DFT results

Formula & Symmetry & System & Method & Remark & Result \\
\hline
Mg5ZrTa3 & C2/c & - & DFT-r2SCAN & - & D(E) averaged from about 0.4 eV below to about 0.4 eV above E_F 0.537 states/eV per atom; relative energy vs. Imm2 ordering 0.273 meV/atom \\
NH4HCO2 & Pc, #7 & - & DFT-HSE06 & - & theoretical energy band gap 6.4 eV \\
Mg3Ni8In & R3m, #160 & - & r²SCAN + SOC & - & E_MCA 0.0001 meV per magnetic atom; spin-only saturation magnetization μ₀M_s 0.18 T \\
PtCu2 & C2/m & - & DFT-r2SCAN & - & D(E_F) 0.42 per eV per atom \\
Cs2AgAuTe2 & P-6m2, #187 & (11-20) surface plane, slab thickness = 7.1 Å & HSE12 & - & surface IP 4.8 eV \\
Sr2CaAu4Al3 & P-4m2 & - & DFT-r2SCAN & - & real dielectric function ε_1(633 nm) -13; imaginary part of the dielectric constant at a wavelength of 633 nm 13 \\
Mg3In4Sn4 & C2/m & - & DFT-r2SCAN & - & resistivity × MFP, worst axis 17.4 ×10⁻¹⁶ Ω m² \\
V2MnNiIr2Al2 & P-4m2, #115 & - & DFT-r2SCAN & - & mean atomic spin moment of vanadium including its induced spin density 1.39 Bohr magnetons; mean atomic spin moment of manganese including its induced spin density 2.65 Bohr magnetons \\
Pb2Mn3O8 & C2/m & - & r²SCAN+U+rVV10 shifted to the HSE06 gap & - & theoretical energy difference ΔE (absorption onset minus band gap) 0.24 eV; optical absorption edge at 10 μm⁻¹ (direct transitions only) 2.76 eV; α at 589 nm (direct transitions only) 0.00 per μm; ideal solar conversion efficiency of a 0.5 micron thick PV cell without phonon-assisted absorption 13.8 % \\
MnInCl6 & C2 & - & r²SCAN+U+rVV10 & - & shortest Mn–Cl distance 2.29 Å; shortest In–Cl distance 2.49 Å \\
Fm-3m PbSe(111) on R-3c Ga2O3(0001) & - & - & r²SCAN+rVV10 & - & interfacial work of separation 0.82 J m-2; minimum atom–atom distance between film and substrate 2.41 Å; interface dipole (ID) -0.33 eV \\
HfMnRu2 & P4/mmm, #123 & - & DFT-r2SCAN & metallic, and in good metals electrons carry most of the heat & ratio of bulk to shear moduli (K/G) 1.87; longitudinal wave speed c_L 5.39 km/s; speed of sound (transverse waves) 3.01 km/s; average sound velocity 3.35 km/s; θ_Debye 403 K; lower limit of lattice thermal conductivity 1.0 W/mK \\